- C14H11ClF3N (#2): r²SCAN+rVV10 electron mass (at 3° from a) 2.1 m_e, electron mass (at 13° from c) 24 m_e, electron mass (at 13° from the normal to the ac plane) 35 m_e
- RhV5Ge2 (#115): r²SCAN absorption of a small sphere in water (400 to 700 nm) 12 μm²/μm³, absorption of a small sphere in water (700 to 1350 nm) 2.9 μm²/μm³